[r²SCAN] ZnRu3V2 (space group P4/mmm), v_V[0], V-rich: formation energy before relaxation = 2.91 eV